Calculated properties

With PET-OMat-S+D3(BJ) (machine-learned potential), we obtain for CsKLa2O4 (space group P-6m2) a bulk modulus K of 67 GPa.